Calculations on B2 AgLi with r²SCAN yield a unit cell volume (2 atoms) of 31.09 Å³.
With r²SCAN, we obtain for monoclinic N₄Nd₂TaY [C2/c, No. 15] a unit cell volume (32 atoms) of 456.3 Å³ and a volume per atom of 14.26 Å³.
Calculations on MgCdTe2 [P-4m2] with HSE06 yield a unit cell volume of 138.5 Å³, a number of formula units Z of 1 and a volume per atom of 34.63 Å³.
Calculations on CuAuAl2O4 [P-6m2] with r²SCAN yield a unit cell volume of 84.24 Å³ and a number of formula units Z of 1.
With r²SCAN, we obtain for rhombohedral Al₃NbNiW [R3m, No. 160] a unit cell volume (hexagonal axes) of 255.1 Å³ and a number of atoms in the cell of 18.
Calculations on Ge2Sc2SeTe4 [Cm] with PET-OMat-S (machine-learned potential) yield a unit cell volume (Z = 2) of 514.8 Å³.
With MACE-MPA-0 (machine-learned potential), we obtain for tetragonal OSZn₂ [P4/mmm, No. 123] a unit cell volume of 52.72 Å³, a number of atoms in the cell of 4 and a volume per atom of 13.18 Å³.
Calculations on hexagonal MgS [P6₃mc, No. 186] with PET-MAD-S 1.6 (machine-learned potential) yield a unit cell volume of 363.3 Å³ and a number of atoms in the cell of 16.
Calculations on monoclinic HfNb₃ [P2/m, No. 10] with GGA-PBEsol yield a unit cell volume of 73.35 Å³, a number of atoms in the cell of 4 and a volume per atom of 18.34 Å³.
With revPBE, we obtain for TaNbN [P3m1] a unit cell volume of 41.34 Å³ and a number of atoms in the cell of 3.
Calculations on CoI2F2 [Cmmm] with r²SCAN+U+rVV10 yield a unit cell volume of 217.4 Å³ and a number of atoms in the cell of 10.
With PET-OMAD-S (machine-learned potential), we obtain for B2 MoW a unit cell volume of 31.00 Å³, a number of formula units Z of 1 and a volume per atom of 15.50 Å³.
With rVV10, we obtain for trigonal Br₆Li₂Ru [P-31m, No. 162] a unit cell volume of 224.2 Å³ and a number of atoms in the cell of 9.
Calculations on orthorhombic Mo₂TaW₃ [Amm2, No. 38] with EAM (force field) yield a unit cell volume (12 atoms) of 193.3 Å³.
With PET-MAD-S 1.6+D3(BJ) (machine-learned potential), we obtain for tetragonal Ag₂LaO₄ [I4₁/a, No. 88] a unit cell volume (Z = 4) of 379.3 Å³ and a volume per atom of 13.55 Å³.
Calculations on trigonal Ag₃CoSn₄ [P-3m1, No. 164] with r²SCAN+rVV10 yield a unit cell volume of 167.0 Å³ and a number of formula units Z of 1.